Simulation summary

With r²SCAN, we obtain for Y3TaRu4 (space group P4/mmm) an absorption of a small sphere in water (400 to 700 nm) of 14 μm²/μm³ and an absorption of a small sphere in water (700 to 1350 nm) of 5.9 μm²/μm³.
Calculations on SrMg4Ni (space group Pmma) with r²SCAN yield an absorption of a small sphere in water (400 to 700 nm) of 20 μm²/μm³ and an absorption of a small sphere in water (700 to 1350 nm) of 5.6 μm²/μm³.
Calculations on ZrAu2Zn2 (space group Cmcm) with r²SCAN yield an absorption of a small sphere in water (400 to 700 nm) of 15 μm²/μm³ and an absorption of a small sphere in water (700 to 1350 nm) of 5.2 μm²/μm³.
Calculations on filled skutterudite BaOs4Sb12 with r²SCAN yield an absorption of a small sphere in water (400 to 700 nm) of 5.7 μm²/μm³ and an absorption of a small sphere in water (700 to 1350 nm) of 2.4 μm²/μm³.